Computed values

Task: estimate the r²SCAN result for Sc3WRu4 intermetallic (#166).
Answer: field gradient Vzz (W) -3.58 ×10²¹ V/m² and field gradient's asymmetry (W) 0.00